Calculated properties

With r2SCAN+rVV10, we obtain for BiInTe$_{2}$ (R$\bar{3}$m, no. 166) an energy above hull of 44 meV/atom, a cohesive energy of 2.84 eV/atom, a states at Fermi level of 0.03 per eV per atom, an unenhanced Sommerfeld coefficient of 0.24 mJ/(mol K²), a density of 7.33 g/cm³ and a formation energy with spin-orbit coupling of -0.269 eV/atom.

With r2SCAN meta-GGA, we obtain for Nb$_{2}$RuAl$_{3}$ (P6$_{3}$/mmc, no. 194) an energy above hull of 23 meV/atom, a cohesive energy of 5.53 eV/atom, a states at Fermi level of 0.64 per eV per atom, an unenhanced Sommerfeld coefficient of 9.00 mJ/(mol K²) and a density of 6.59 g/cm³.